DFT results

- tetragonal PbF2 (space group I-42m): r2SCAN+rVV10 formation energy from the elements -2.57 eV atom⁻¹; vs measured: PbF2 (phase not stated): formation enthalpy = -158.5 kcal/mol (single crystal, 298 K)
- cubic TiZr7Ca8F48 (space group Fm-3m): PBE0 density 2.58 g/cm³
- trigonal Au2SrCsSb2 (space group P-3m1): r2SCAN+rVV10 formation energy from the elements -0.74 eV atom⁻¹
- Cs2EuAlO4 (space group I-4): r2SCAN density 5.13 g/cm³, energy above the convex hull of competing phases 94 meV atom⁻¹, cohesive energy (E_coh) 4.84 eV atom⁻¹